Computed values

r²SCAN+rVV10 run on SrRu2P2 in I4/mmm finished: net moment per formula unit = 0.00 μB
r²SCAN+rVV10 run on rhombohedral Ge1 N1 Sr1 in R-3m finished: net magnetic moment = 0.00 μB/formula unit
HSE06+D3 run on orthorhombic As1 B3 P2 in Cmc21 finished: magnetic moment = 0.00 μB per formula unit
r²SCAN+rVV10 run on tetragonal Cd1 S4 Si1 Sn1 in I-4 finished: net moment = 0.00 μB/formula unit
r²SCAN+rVV10 run on CBi in P21 finished: net moment per formula unit = 0.00 μB
r²SCAN run on tetragonal O8 P1 V1 Y2 in I-4m2 finished: total spin moment = 0.00 μB/formula unit
r²SCAN run on TaCo2Al in Fm-3m finished: magnetic moment = 2.0 μB/formula unit
PBEsol run on tetragonal Cd1 Mn2 Si1 in P4/mmm (remark: another spin order may be lower) finished: net magnetic moment = 4.46 μB per formula unit